First-principles data

Calculations on Gd3Sb5O12 in I-43m with DFT (r2SCAN) yield a stiffness coefficient c11 of 138 GPa, a stiffness coefficient c12 of 33.3 GPa and a stiffness coefficient c44 of 40.4 GPa.
With DFT (r2SCAN), we obtain for Y2Sc3 in I4/mmm a stiffness coefficient c11 of 87.9 GPa, a stiffness coefficient c12 of 10.7 GPa, a stiffness coefficient c13 of 38.4 GPa, a stiffness coefficient c33 of 65.4 GPa, a stiffness coefficient c44 of 37.4 GPa and a stiffness coefficient c66 of 29.8 GPa.
With r2SCAN+U, we obtain for LaO20Ti11 in P-1, #2 a stiffness coefficient c45 of -2.3 GPa, a stiffness coefficient c46 of -0.4 GPa and a stiffness coefficient c56 of -2.3 GPa.
With DFT (r2SCAN), we obtain for Au2Mg4Zn in R-3m, #166 a stiffness coefficient c11 of 119 GPa, a stiffness coefficient c12 of 57.2 GPa, a stiffness coefficient c13 of 39.6 GPa, a stiffness coefficient c33 of 114 GPa, a stiffness coefficient c44 of 26.1 GPa and a stiffness coefficient c14 of -13.0 GPa.